Computed values

lanthanum heptatantalate in P6̄c2, hexagonal, Ta 4f7/2 core level by HSE06 -> binding energy EB (E_VBM = 0) 22.80 eV
CdAl2Br8 in C2/m by r²SCAN+rVV10 -> energy spacing of the two uppermost valence bands 0.07 eV
LiAl2NbO6 in R3 by r2SCAN -> mass density 4.37 g/cc, formation energy with respect to competing phases 72 meV/atom, cohesion energy 6.21 eV/atom
NaAg₂GaCl₆ in R3, rhombohedral, at the lattice parameters of NaAg₂InCl₆ by HSE06 -> theoretical energy band gap 3.28 eV
MgSc₂Zr in P4/mmm, tetragonal by MACE-MPA-0 (machine-learned potential) (remark: without LO-TO splitting) -> highest Γ-point phonon frequency 202 cm^-1
BiInO3 in Pna21 by TPSSh -> median energy of optical transitions 6.913 eV
MgRh₃B₂ in P6/mmm, hexagonal by r2SCAN -> Rh 4d PDOS at EF (states/eV/Rh atom) 0.22, B 2p PDOS at EF (states/eV/B atom) 0.075
TiS2 in R-3m by r²SCAN+SOC (remark: The undoped crystal's own electrons and holes change the coefficient by 10 μV/K or more up to 10¹⁹ per cm³ at 300 K, up to 10²⁰ at 600 K and up to 10²⁰ at 900 K, and the second set's often at heavier doping and lower temperature too. Those values hang on the gap, and on giving electrons and holes the same relaxation time. r2SCAN usually makes a gap too narrow. HSE06 gives these bands a gap of 0.61 eV) -> intrinsic thermopower at room temperature 127 uV/K, intrinsic thermopower at 600 K 84 uV/K, intrinsic thermopower at 900 K 67 uV/K
Zr₄ZnAlC₂ in P6̄m2, hexagonal by r2SCAN -> real part of the dielectric constant at a wavelength of 633 nm 1.1, imaginary permittivity ε″ at 633 nm 11
CuAuCl4 in C2/c by HSE06 -> theoretical energy band gap 1.48 eV
amorphous Si61N23C11O5 at 2.734 g/cm³ by r²SCAN with HSE06's shift (remark: a learned potential made the glass; this method failed a lab check: refractive index) -> index of refraction at 633 nm 2.875
Co₂₁Sn₂B₆ in Fm3̄m, cubic, evaluated at temperature T = 300 K by r2SCAN -> cubic force at classical thermal amplitudes (% of harmonic) 17, Γ_4ph as a percentage of Γ_total for heat-carrying phonons 4, coherences' conductivity κC as a percentage of total lattice thermal conductivity 7
La₂Rh₃ZnP₄ in P4̄m2, tetragonal by r2SCAN -> average Bader volume of La 20.0 Å3, average Bader volume of Rh 17.2 Å3, average Bader volume of Zn 12.7 Å3, average Bader volume of P 17.1 Å3
nepheline (K₀.₂₅Na₀.₇₅AlSiO₄) by HSE06 -> theoretical min. direct gap 6.47 eV, theoretical electronic band gap Eg with SOC included 6.46 eV
BaAu₂O₄ in I4₁/a, tetragonal, +2.4% axial strain along [001] at fixed cross-section by r²SCAN+D3(BJ)-ATM (remark: without LO-TO splitting) -> highest Γ-point phonon frequency 602 cm^-1
ordered CsK₀.₅Rb₀.₅AuP in Pm, monoclinic, at 2 GPa by r2SCAN -> wavenumber of the lowest-lying optical phonon at the Brillouin zone centre (negative if imaginary) 42.33 cm^-1
Hf2Pd2GaSb in I-42d by r2SCAN -> volume 20.1 Å³ per atom
Ba₂OSe in I4̄2d, tetragonal by r²SCAN+rVV10 -> nearest-neighbour bond length d(Ba–O) 2.53 Å, nearest-neighbour bond length d(Ba–Se) 3.24 Å
cubic gallium(III) antimonide, (111) in-plane biaxial strain of +1.6% by r2SCAN -> theoretical min. direct gap 0.180 eV; vs experimental value: unstrained GaSb (cubic, F-43m): band gap 0.72 eV (300 K)
K3SbS4 in Cmc21 by r2SCAN -> temperature derivative of the valence band maximum energy at room temperature without thermal expansion 0.51 meV/K, shift of the valence band top due to zero-point vibrations in a fixed cell 110 meV, fixed-lattice ΔE_VBM(300 K) 216 meV
C3H9ClSi in P21/m by TM -> conduction-band effective mass 0.56 m0
Ag2ScF5 in Immm, at 3 GPa by r2SCAN -> volume 13.7 Å³ per atom
monolayer HfS₂ stacked on monolayer PbI₂ by r²SCAN+rVV10 with HSE06 band edges (remark: this method failed a lab check: barrier for holes) -> band offset VBM(PbI₂) − VBM(HfS₂) 0.0822 eV
Tl₂GaPaCl₈ in P2/m, monoclinic by r²SCAN+rVV10 -> conduction-band density-of-states effective mass 26 m0, conduction band effective density of states Nc at room temperature 3.4e+21 cm⁻³, spacing of the two lowest CBs 0.23 eV, effective mass of holes 2.6 m0, DOS effective mass m*_DOS (holes) 3.9 m0, effective density of states in the valence band at room temperature 2e+20 cm⁻³
BaNd2CuO5 in P4/mbm by r²SCAN+U -> principal EFG component Vzz at the Ba site -7.50 ×10²¹ V/m², ηQ(Ba) 0.00, magnitude of the Ba quadrupole coupling constant 42.8 MHz, highest zero-field quadrupole resonance frequency of the Ba nuclei 21.4 MHz, principal EFG component Vzz at the Cu site 1.25 ×10²¹ V/m², ηQ(Cu) 0.83
Pb₃Mg₃(TeO₆)(PO₄)₂ in P321, trigonal by r2SCAN -> principal EFG component Vzz at the Pb site -34.6 ×10²¹ V/m², ηQ(Pb) 0.58, principal EFG component Vzz at the Mg site -1.63 ×10²¹ V/m², ηQ(Mg) 0.64, magnitude of the Mg quadrupole coupling constant 7.86 MHz, highest zero-field quadrupole resonance frequency of the Mg nuclei 2.21 MHz
coesite (silicon dioxide) in C2/c, monoclinic by r2SCAN -> energy spacing of the two uppermost valence bands 0.04 eV
Sc₃BiSb₂ in Immm, orthorhombic by r²SCAN+rVV10 -> Sc 3d PDOS at EF (states/eV/Sc atom) 0.21, Bi 6s PDOS at EF (states/eV/Bi atom) 0.001, Bi 6p PDOS at EF (states/eV/Bi atom) 0.092, Sb 5s PDOS at EF (states/eV/Sb atom) 0.001, Sb 5p PDOS at EF (states/eV/Sb atom) 0.076
Rb₂NiPu₃O₁₂ in R3̄m, rhombohedral by r²SCAN shifted to the HSE06 gap -> real part of the refractive index at 589 nm with the electric field perpendicular to c 2.63, c-axis refractive index at 589 nm 2.43
Ca₂LaGe₄ in Immm, orthorhombic by r2SCAN -> resistivity × MFP, worst axis 30.5 ×10⁻¹⁶ Ω m²
AsP₃O₉ in Cc, monoclinic by r2SCAN -> electron occupation of the 4s subshell per arsenic atom 1.7, normalized first moment of the occupied As 4s projected density of states about the VBM -7.06 eV, electron occupation of the 4p subshell per arsenic atom 1.4, normalized first moment of the occupied As 4p projected density of states about the VBM -5.76 eV, electron occupation of the 3p subshell per phosphorus atom 1.1, normalized first moment of the occupied P 3p projected density of states about the VBM -6.49 eV
SrLaMnSbO₆ in Pc, monoclinic by HSE06, on the structure from r²SCAN+U, of the electrons alone, at long wavelengths -> HSE06 refractive index 2.006, optical birefringence from the HSE06 hybrid functional 0.018